Calculated properties

| Crystal | Symmetry | System | Method | Remark | Result | experiment |
|---|---|---|---|---|---|---|
| C34H30N4O2 | P-1 | - | r2SCAN+rVV10 | - | 2p orbital population per N atom (occupied states) 3.4; barycentre of the filled part of the N 2p band referenced to the valence band edge E_v -4.93 eV | - |
| SrHf(BO3)2(0001) surface | R-3 | terminated by a half layer of Sr over BO3, from the bulk band edges | hybrid DFT (HSE06) | - | surface electron affinity -1.25 eV | - |
| Ba2PbSbO6 | C2/m | - | DFT (r2SCAN) | - | density ρ 7.50 g/cm³; formation energy ΔE_cp relative to the most competing phases -2 meV per atom; cohesion energy 4.82 eV/atom; total DOS at the Fermi energy 0.12 per eV per atom | - |
| LaMgFeSnO6 | Pc | - | r2SCAN+U and HSE06 | - | optical permittivity ε_opt 4.43; ionic contribution to the dielectric constant 21.7; refraction index 2.11; birefringence Δn 0.019; reflectance R (hν < E_g) 0.127; electronic polarizability volume 15.1 Å³ per formula unit | - |
| Pnnm Pd2B(110) on I-42d SiO2(100) | - | - | r2SCAN+rVV10 | - | minimum interfacial distance 1.37 Å | - |
| scheelite-type ScVO4 | I41/a | (001) surface, 7.9 Å film | DFT (PBEsol) | - | surface ionization potential (IP) 7.78 eV | - |
| silver copper aluminum oxide AgCuAl2O4 | P-6m2 | H interstitial | r2SCAN with HSE06 band edges | - | full width at half maximum of the emission band at 300 K for hole capture at charge 0 0.41 eV | - |
| hafnium titanium nitride HfTi3N4 | Cmmm | - | PBEsol+SOC | - | maximum phonon energy 78 meV | - |
| Hf-Ta-Cr-Al compound HfTa2Cr8Al | P3m1 | - | DFT (r2SCAN) | - | unscreened plasma energy of the conduction electrons 3.21 eV; lowest principal unscreened plasma frequency 3.13 eV; ħω of the lowest plasmon 20.74 eV; opaque-surface solar absorptance α_sol 38 %; luminous transmittance of a 10 nm thick film 12 %; width of the energy range where the principal components of Re ε differ in sign 0.00 eV | - |
| orthorhombic FeAl6 (001) with a monoclinic Ir4Si5 (10-1) overlayer | - | - | r2SCAN+rVV10 | - | separation work 3.45 J m⁻²; minimum interfacial distance 2.25 Å; contact potential 0.16 eV | - |
| In5As4Sb | R-3m | - | DFT (r2SCAN) | - | unit-cell edge length a 4.050 Å; c-axis length 50.77 Å; density ρ 6.877 g/cm³; average nearest-neighbour interatomic distance 2.839 Å | - |
| CdAlSbSe | R3m | at 600 K | r2SCAN+rVV10 | - | ω at 50% κ_ph accumulation (100 nm grains) 55 cm^-1; ω at 90% κ_ph accumulation (100 nm grains) 96 cm^-1 | - |
| garnet-type Ca3Zn3Te2O12 | - | F-on-O substitution | r2SCAN with HSE06 band edges | further charges may be stable | full width at half maximum of the emission band at 300 K for hole capture at charge -1 0.65 eV | - |
| InAl4P4As | R3m | - | GFN1-xTB (tight binding) | - | min. optical phonon freq. at Γ (imag. as negative) 40.38 cm^-1 | - |
| Y2ZnS4 | Pnma | holes | HSE06+SOC | - | Seebeck coefficient α for a doping density of 1e+18/cm³ at 600 K 616 uV/K; Seebeck coefficient α for a doping density of 1e+19/cm³ at 600 K 419 uV/K; Seebeck coefficient α for a doping density of 1e+20/cm³ at 600 K 233 uV/K; Seebeck coefficient α for a doping density of 1e+21/cm³ at 600 K 83 uV/K | - |
| double perovskite LiNd2IrO6 | - | - | DFT (r2SCAN) | - | highest spin magnetic moment μ_spin in any atom-centred sphere with 4f moments left out 0.80 Bohr magnetons; min E(other magnetic orders) − min E(altermagnetic orders) -21 meV per magnetic atom | - |
| CuNiP2O7 | P-1 | - | r2SCAN+U shifted to the HSE06 gap | - | long-wavelength limit of the optical refractive index n_∞ 1.75; optical permittivity ε_opt 3.05; real part of the complex refractive index at 589 nm 1.77; birefringence Δn at long wavelengths 0.123; optical birefringence at 589 nm 0.143; ν_d 34 | - |
| LiCrGeS3 | P21/m | - | r2SCAN+rVV10 | - | T_N 61 K; T_MF 143 K; paramagnetic Curie temperature θ_p -29 K; magnon bandwidth W 33 meV; largest spin-wave velocity 8.8 km/s; lowest magnon propagation speed 1.2 km/s | - |
| CoFeSb4O12 | Cmmm | - | hybrid DFT (HSE06) | - | calculated band gap including spin-orbit coupling 0.49 eV | - |
| Mg5Se4S(103) surface | Immm | - | r2SCAN+rVV10 | - | surface energy σ 0.65 J m⁻² | - |
| Rb2ClF6 | I4/mmm | - | DFT (r2SCAN) | - | ΔE_f -1.69 eV/atom | - |
| PbGeAs2O8 | C2/m | - | SevenNet-l3i5 (machine-learned potential) | - | V/N 14.0 Å3/atom | - |
| lithium potassium aluminum chloride LiK2AlCl6 | Fm-3m | - | DFT (PBEsol) | doubtful | directionally averaged hole effective mass (harmonic mean) 1.211 m₀ | - |
| HoVO3 | Pnma | at 600 K | r2SCAN+U | - | median mean free path Λ of thermal energy carriers 21 nm; median group velocity of heat-carrying phonons 2.9 km/s; median lifetime of heat-carrying phonons 7.0 ps | - |
| Mn-Fe-Ni-Ga compound MnFeNi4Ga2 | P4/mmm | - | AM05 | - | net magnetic moment μ 0.95 μB/atom | - |
| cubic Laves phase ZrMo2 | - | - | vdW-DF-cx | - | net magnetic moment μ 0.00 μB/atom | - |
| yttrium bismuth indium oxide YBi2InO6 | P2_1/c | at 600 K | DFT (r2SCAN) | - | a-axis lattice thermal conductivity 2.0 W/(m K); κ_L along b 1.8 W/(m K); κ_ph ∥ c 2.0 W/(m K) | - |
| SrCO3 | Cmcm | - | DFT (r2SCAN) | - | density ρ 2.86 g/cm³; formation energy ΔE_cp relative to the most competing phases 138 meV per atom; cohesion energy 5.91 eV/atom | SrCO3 (Pnma): density = 3.7 g/cm³ (288 to 298 K) |
| Zn4(P2S6)3 | C2/m | (111) surface, ending in half a plane of S over S (out of ZnS), Zn (out of ZnS), PS, half a plane of S and S, from the bulk band edges | r2SCAN+rVV10 | - | surface electron affinity 4.10 eV | - |
| ZrTaMo | Imma | - | DFT (r2SCAN) | - | DOS at the Fermi level 0.99 per eV per atom | - |
| terbium nitride TbN | Fm-3m | - | LAK | - | ΔE_f -1.78 eV/atom | formation enthalpy = -332 kJ/mol (rock salt) |
| cesium strontium neptunium oxide CsSr2NpO5 | Immm | - | r2SCAN shifted to the HSE06 gap | - | E_onset (direct absorption, α = 1/μm) 4.57 eV; calculated energy difference ΔE (absorption onset minus band gap) 1.28 eV; E_onset (direct absorption, α = 10/μm) 5.15 eV; direct absorption coefficient at 589 nm 0.00 per μm; theoretical maximum power conversion efficiency of a 0.5 μm thick solar cell from direct absorption 0.5 % | - |